Simulation summary

Pt6NiZn2 (space group Fmmm) was studied in PET-OMat-S (machine-learned potential), where its unit cell volume (36 atoms) equals 526.7 Å³ and its volume per atom equals 14.63 Å³. NbIrRhPt (space group Pmmm) was studied in DFT-PBEsol, where its unit cell volume (4 atoms) equals 58.85 Å³ and its volume per atom equals 14.71 Å³. Within DFT (r2SCAN), Fe₂CoPt₅ (space group Pbam) is found to have a unit cell volume of 226.9 Å³ and a number of atoms in the cell of 16. Pb₄CdSTe₄ (space group R3m) was studied in DFT (r2SCAN), where its unit cell volume (hexagonal axes, 30 atoms) equals 950.0 Å³ and its volume per atom equals 31.67 Å³. Within r²SCAN+rVV10, Mn₂IrB₂ (space group Cmmm) is found to have a unit cell volume (Z = 2) of 99.78 Å³ and a volume per atom of 9.978 Å³. PbSi₄C₅ (space group I-4m2) was studied in DFT-PBEsol, where its unit cell volume equals 232.6 Å³, its number of atoms in the cell equals 20 and its volume per atom equals 11.63 Å³. Within rev-vdW-DF2, SrCaSn₂TeS₃ (space group Pm) is found to have a unit cell volume of 226.8 Å³ and a number of atoms in the cell of 8. Ca4MgTe2S3 (space group Imm2) was studied in MS-PBEl, where its unit cell volume (Z = 2) equals 532.9 Å³ and its volume per atom equals 26.65 Å³. Within r²SCAN+rVV10, SrRh₂Sn₂ (space group P4/nmm) is found to have a unit cell volume of 218.8 Å³ and a number of formula units Z of 2. Within DFT (r2SCAN), Ge₄C (space group C2/m) is found to have a unit cell volume of 360.1 Å³ and a number of atoms in the cell of 20. Cd3ZnO4 (space group Pm) was studied in SOGGA11, where its unit cell volume (8 atoms) equals 129.1 Å³. Within rSCAN, Ag₃Sb (space group Pm-3m) is found to have a unit cell volume (4 atoms) of 76.86 Å³ and a volume per atom of 19.21 Å³. Within DFT-PBEsol, AlPb2NbO6 (space group Pmm2) is found to have a unit cell volume of 121.6 Å³, a number of formula units Z of 1 and a volume per atom of 12.16 Å³. Within DFT (r2SCAN), Hf₂Ti₂CN₃ (space group R3m) is found to have a unit cell volume (hexagonal axes, Z = 3) of 258.6 Å³ and a volume per atom of 10.78 Å³. Pd₁₂Au₆Al (space group R-3) was studied in DFT (r2SCAN), where its unit cell volume (hexagonal axes, Z = 3) equals 890.9 Å³ and its volume per atom equals 15.63 Å³. Within DFT-PBEsol, Au₆Si (space group R-3) is found to have a unit cell volume (hexagonal axes, 21 atoms) of 353.6 Å³ and a volume per atom of 16.84 Å³.